Simulation summary

Within HSE06 + SOC, free holes in arsenopyrite-type RhSb2 is found to have a (S²σ/τ)_max at T = 300 K of 13 ×10¹⁰ W/(m K² s), a (S²σ/τ)_max at T = 600 K of 43 ×10¹⁰ W/(m K² s) and a (S²σ/τ)_max at T = 900 K of 74 ×10¹⁰ W/(m K² s).